First-principles data

crystal, symmetry, system, theory, tensile surface stress averaged over directions [N/m]
Nb2RuB2, P4/mnc, "(101) surface, ending in B over Nb", r²SCAN, 3.1
cubic Zr2C, "Fd-3m, no. 227", "(100)-oriented surface, terminated by Zr2C over Zr2C", r²SCAN, 1.9
MAB phase Mn2AlB2, Cmmm, "(110) surface, ending in half a plane of Al over B", r²SCAN, 2.5
monoclinic K3GaTe3, "P21/c, no. 14", "(100)-oriented surface, terminated by KTe over K", r2SCAN+rVV10, 0.2
triclinic La4Cu6MnS10, "P-1, no. 2", "(001)-oriented surface, terminated by a half-occupied layer of S over Cu", r²SCAN, 0.0
BiScWO6, P-31c, "(0001) surface, ending in half a plane of Bi over 3 O", r²SCAN, -1.0
PdGa, P213, "(110) surface, ending in Ga over PdGa", r²SCAN, 1.5
orthorhombic CoCrO4, "Cmcm, no. 63", "(112)-oriented surface, terminated by O over O, O and CrO", r2SCAN+U, 0.6